r²SCAN+rVV10 predicts that C19H11Cl2CuN3OS2 (P-1) has a magnetic moment of 0.0 μB/atom.
r2SCAN meta-GGA gives TlAgThS3(010) (Cmcm, no. 63) a surface ionization potential (semilocal DFT) of 5.24 eV and a surface semi-local DFT electron affinity (EA) of 2.87 eV.
r²SCAN+U predicts that Fe3TeO8 (P2, no. 3) has an elastic tensor component C11 of 272 GPa, an elastic tensor component C12 of 151 GPa, an elastic tensor component C13 of 139 GPa, an elastic tensor component C22 of 299 GPa, an elastic tensor component C23 of 112 GPa and an elastic tensor component C33 of 351 GPa.
r²SCAN with HSE06 band edges gives N on Si's site in SrCaSi (Pnma) a charge-state transition level (+1/0) referenced to the VBM of 0.68 eV and a donor ionization energy (+1/0) of 0.17 eV.
r2SCAN meta-GGA predicts that Ir2AgRu4 (Imm2, no. 44) (remark: doubtful: it includes the strain energy of another functional's geometry) has an E_f of 0.2 eV atom⁻¹.
PET-OMAD-S (machine-learned potential) predicts that CaZnGa2Al (I-4m2, no. 119) ((001) biaxial strain, ε = +1.5%) (remark: without LO-TO splitting) has a top zone-centre optical mode of 259 1/cm.
DFT (PBEsol) predicts that InAl4N2P3 (R3m, no. 160) (+3% (10-10) biaxial strain, out-of-plane dimension fixed) has a frequency of the lowest Γ-point optical mode (negative values denote imaginary frequencies) of 59.88 1/cm.
r2SCAN meta-GGA gives AgBiOTe (P4/nmm, no. 129) a largest phonon frequency in the Brillouin zone of 449 1/cm, a maximum longitudinal phonon frequency at the Gamma point of 447 1/cm, a ⟨ωph⟩ of 139 1/cm, a first-moment Debye temperature of 267 K, a width of the largest phonon bandgap of 42 1/cm and a vibrational energy at 0 K of 25.9 meV per atom.
r2SCAN meta-GGA predicts that v_{Gd}[0] in Gd3ONSe2 (C2/m, no. 12) (4i site at (0.04, 0, 0.26), Gd-rich conditions) has a defect formation energy without geometry optimisation of 11.07 eV and a ΔM_net of 6 Bohr magnetons.
r²SCAN + SOC gives Pb5Ti5O14 (P1, no. 1) an energy separation of the spin-split valence bands of 18 meV and an energy separation of the spin-split conduction bands of 2 meV.
r²SCAN+rVV10 shifted to the HSE06 gap predicts that NaScBr3 (P-1, no. 2) has a theoretical absorption edge offset above Eg of 0.03 eV and a threshold energy for direct absorption of 10 per micrometer of 1.20 eV.
r²SCAN+rVV10 gives a LaRh(010)/TeO3(12-32) stack a closest atomic contact across the interface of 2.11 angstrom and an interface dipole (ID) of -3.71 eV.
DFT-LDA gives YLu2F3Br6 (C2/m, no. 12) (remark: doubtful: it includes the strain energy of another functional's geometry) an E_f of -2.9 eV atom⁻¹.
MS1 predicts that Sr2MnO3 (Immm, no. 71) (uniaxial strain ∥ [010]: +1%) has a mean density of states in a window of roughly ±0.2 eV centred on EF of 0.126 states/eV per atom, a spin polarisation in the vicinity of the Fermi level of 10.92 % and a largest local spin magnetic moment μ_spin of 3.214 Bohr magnetons.
HSE06 + SOC predicts that hole carriers in Na7Al3O8 (P-1, no. 2) (remark: The holes are so heavy that they may hop rather than move in bands, which the calculation assumes) has a (S²σ/τ)_max at room temperature of 2.8 ×10¹⁰ W/(m K² s), a (S²σ/τ)_max at T = 600 K of 2.4 ×10¹⁰ W/(m K² s) and a (S²σ/τ)_max at T = 900 K of 2.7 ×10¹⁰ W/(m K² s).
r²SCAN+rVV10 gives P63/mmc WSe2(0001) on I-42d CuInSe2(101) a work per unit area to separate the interface into two free surfaces of 0.22 J m⁻², a closest atomic contact across the interface of 3.43 angstrom and an interface dipole (ID) of -0.05 eV.